DFT results

According to PBE, As substituting for Si in Hf2Zr2Si4Se3S (Cm) (1 in 16) (remark: doubtful) has a substitution energy of 0.2 eV. At the PBE level, the Zn$_{\mathrm{Mg}}$ defect in MgIn$_3$ (Pm-3m) (1-in-8 replacement) shows a substitution energy of 0.5 eV. According to MACE-MPA-0 (machine-learned potential), the Ag$_{\mathrm{Zn}}$ defect (site 2 of 3) in MgCd$_2$Zn$_3$O$_6$ (P3m1) (1-in-9 replacement) has a substitution energy of 3.3 eV. At the PBEsol level, the Si$_{\mathrm{P}}$ defect (next to 4 Al) in ordered Ga$_{0.2}$Al$_{0.8}$P (I-4) (1-in-15 replacement) shows a substitution energy of 2.7 eV. At the r2SCAN level, Hf substituting for Ti in TiW (Cmmm) (1 in 16) (remark: doubtful: it includes the strain energy of another functional's geometry) shows a substitution energy of 0.5 eV. According to PBEsol, the S$_{\mathrm{N}}$ defect (site 4 of 4) in α-Si$_3$N$_4$ (1-in-16 replacement) has a substitution energy of 4.8 eV. At the SevenNet-l3i5 (machine-learned potential) level, the Au$_{\mathrm{Pt}}$ defect in A15 Nb$_3$Pt (1-in-8 replacement) shows a substitution energy of 1.2 eV. At the rev-vdW-DF2 level, the In$_{\mathrm{W}}$ defect in WMoS$_3$Te (P3m1) (1-in-4 replacement) shows a substitution energy of 4.3 eV.